Computed values

[PET-OMAD-S+D3(BJ) (machine-learned potential)] In2AlSb3 (space group P3m1, #156): unit-cell volume = 189.2 Å³, number of atoms in the cell = 6, volume per atom = 31.54 Å³
[PET-OMat-S (machine-learned potential)] CsRb2TlCl6 (space group R3, #146): unit cell volume (hexagonal axes, 30 atoms) = 1166 Å³
[PET-OMat-S+D3(BJ) (machine-learned potential)] ordered Hf0.5Ti0.5O2 (space group I41/a, #88): volume of the conventional unit cell = 254.5 Å³, number of atoms in the cell = 24
[PBEsol] NaSrP (space group R-3m, #166): unit-cell volume (hexagonal axes) = 525.8 Å³, number of formula units Z = 6, volume per atom = 29.21 Å³
[r2SCAN] Be5As2Se2 (space group P-4m2, #115): unit cell volume = 142.4 Å³, number of formula units Z = 1
[MACE-MPA-0 (machine-learned potential)] ordered Mg1.5Zn0.25Cd0.25IrSi (space group Cm, #8): cell volume = 530.6 Å³, number of atoms in the cell = 32
[PET-OMat-S (machine-learned potential)] ZrTaV2GeSi (space group Pm, #6): unit cell volume (Z = 2) = 190.1 Å³
[r2SCAN] Ba11Au12Bi12 (space group P6322, #182): volume of the conventional unit cell (70 atoms) = 2382 Å³
[PBE] SnSi2O6 (space group C2, #5): volume of the conventional unit cell = 258.8 Å³, number of atoms in the cell = 18, volume per atom = 14.38 Å³
[rMS-RPBEl] AuAgF6 (space group P312): conventional cell volume (Z = 1) = 131.4 Å³
[PBE] MgSnAs2 (space group Ima2, #46): unit cell volume = 368.4 Å³, number of atoms in the cell = 16, volume per atom = 23.02 Å³
[PBEsol] SrTiV2O8 (space group C2/m, #12): conventional cell volume (24 atoms) = 343.9 Å³
[PBE] CrTa3N4 (space group R-3m): volume of the conventional unit cell (hexagonal axes, 24 atoms) = 248.1 Å³
[MACE-MPA-0 (machine-learned potential)] GaAl2Sb3 (space group Imm2, #44): cell volume (12 atoms) = 358.6 Å³
[LDA] RbKNaP (space group P63mc, #186): volume of the unit cell (8 atoms) = 235.8 Å³, volume per atom = 29.47 Å³
[AM05] TaCu3 (space group Fm-3m, #225): cell volume = 205.7 Å³, number of formula units Z = 4
[r2SCAN] Co3Ni4Pt (space group Amm2): unit cell volume (16 atoms) = 181.3 Å³
[TM] Al3PTe2 (space group I4/mmm, #139): cell volume = 262.7 Å³, number of formula units Z = 2
[PBE] SrLaTl2 (space group Fm-3m, #225): unit cell volume (16 atoms) = 529.4 Å³
[PET-MAD-S 1.6 (machine-learned potential)] Sr3CaPt6Zn2 (space group R3m, #160): unit-cell volume (hexagonal axes) = 705.0 Å³, number of formula units Z = 3
[PBEsol] Zn2Cd3S3Se2 (space group R3m, #160): volume of the conventional unit cell (hexagonal axes) = 710.9 Å³, number of formula units Z = 3, volume per atom = 23.70 Å³
[r2SCAN] Mg2ZnS3 (space group P-3m1): unit cell volume (Z = 1) = 102.5 Å³, volume per atom = 17.09 Å³
[PBEsol] VNb9 (space group P4/mmm, #123): volume of the conventional unit cell = 170.4 Å³, number of formula units Z = 1
[HSE06] In2Al5As4P3 (space group R3m): volume of the conventional unit cell (hexagonal axes, Z = 3) = 977.4 Å³